DFT (LDA) predicts that CaMg2BN3 [I4/mmm] has a conduction-band effective mass of 0.27 mₑ.
As measured, unstrained SiC (α, wurtzite, P63mc) has an electron mass of 0.6 m_e. r²SCAN+D4 gives 36H-SiC [P3m1] (+3% uniaxial strain along [0001]) a conduction-band effective mass of 0.55 mₑ.
DFT (r2SCAN) predicts that yttrium gold sulfide (YAuS2) [Pnma] has a conduction-band effective mass of 0.87 mₑ.
TASK gives Tl2Ga3P3S3 [Pm] a conduction-band effective mass of 0.21 mₑ.
r²SCAN+rVV10 predicts that Fr2RbAsI6 [Fm-3m] has a conduction-band effective mass of 0.45 mₑ.
hybrid DFT (HSE06) predicts that barium lead strontium oxide (BaPb2SrO4) [P4/mmm] has a conduction-band effective mass of 0.18 mₑ.
r²SCAN+rVV10 gives GaSiTe3 [C2/m] a conduction-band effective mass of 0.49 mₑ.
AM05 predicts that CsS3Cl [R3m] (remark: doubtful) has a conduction-band effective mass of 4.75 mₑ.